Computed values

[GGA-PBEsol] RbK2LaCl6 (space group R3), +4.5% uniaxial strain along [0001], other dimensions held: static dielectric constant = 5.9
[r2SCAN and r2SCAN+rVV10] triclinic SnAg2BaSeS3 (space group P1, no. 1): static dielectric constant = 12.0